crystal, symmetry, system, functional, result
CuAu-ordered InAlAs2, P-4m2, As on Al's site, r2SCAN+rVV10 with HSE06 band edges, zero-phonon energy for electron capture at a centre of charge +1 0.85 eV; Franck–Condon relaxation energy on electron trapping by the +1 charge state 0.17 eV; average phonon energy for electron capture in charge state +1 27 meV; lower bound on the electron–phonon coupling strength (Huang–Rhys S) for electron capture at defect charge +1 6.3; classical barrier for nonradiative electron capture in the +1 charge state 0.69 eV; PL peak position for radiative electron capture by the +1 charge state 0.68 eV
YbCoGeH, P4/nmm, -, r2SCAN, atomic volume 13.8 Å^3/atom